Computed values

Compound & Symmetry & Functional & Result \\
\hline
barium copper molybdenum oxide (Ba2CuMoO6) & C2/m, #12 & r²SCAN & unit cell volume 551.2 Å³; number of formula units Z 4 \\
hafnium zirconium tin arsenide (HfZrSn2As2) & P4mm, #99 & GGA-PBEsol & cell volume V (6 atoms) 125.9 Å³ \\
barium zirconium oxide (BaZr3O6) & R32, #155 & GGA-PBEsol & conventional cell volume (hexagonal axes) 408.5 Å³; number of atoms in the cell 30 \\
Nb2Pd3Pt3 intermetallic & Pmmm, #47 & SevenNet-0 (machine-learned potential) & volume of the conventional unit cell (Z = 1) 127.2 Å³ \\